Hg2SO4 (space group P2/c) by r2SCAN+rVV10 => cell volume V (14 atoms) 229.3 Å³
AlGaAs2 (space group Pmn2_1) by PET-MAD-S 1.6+D3(BJ) (machine-learned potential) => cell volume V 180.3 Å³, number of formula units Z 2, volume per atom 22.54 Å³
TeSe5 (space group P1) by PET-OMAD-S+D3(BJ) (machine-learned potential) => cell volume V 141.1 Å³, number of formula units Z 1
NiCu2 (space group Immm) by DFT (LDA) => cell volume V 63.57 Å³, number of formula units Z 2
Tl3SrMn2Cl9 (space group P-3m1) by r2SCAN+U+rVV10 => cell volume V 422.2 Å³, number of formula units Z 1
tetragonal BaNi2As2 (space group I4/mmm) by rSCAN => cell volume V (Z = 2) 200.3 Å³, volume per atom 20.03 Å³
PdCu4 (space group Immm) by BEEF-vdW => cell volume V (10 atoms) 130.7 Å³
GeO (space group P2_13) by DFT-PBEsol => cell volume V (8 atoms) 112.9 Å³
Ge4SSeTe2 (space group I-42m) by DFT-PBEsol (remark: doubtful) => cell volume V 453.2 Å³, number of formula units Z 2
CsAgHg2Cl6 (space group C2/c) by r2SCAN+rVV10 => cell volume V 1197 Å³, number of formula units Z 4, volume per atom 29.93 Å³
Ba3ZnAlSn2 (space group Imm2) by r2SCAN+D3(BJ)-ATM+SOC => cell volume V (14 atoms) 491.2 Å³, volume per atom 35.08 Å³
NiCoSe2 (space group P-4m2) by DFT-r2SCAN => cell volume V 80.72 Å³, number of atoms in the cell 4